First-principles data

- ReEuH₉ (No. 194): r2SCAN + spin-orbit coupling m_orb(Re) for M ∥ c -0.004 μ_B, μ_orb of Re (spins ∥ a) -0.004 μ_B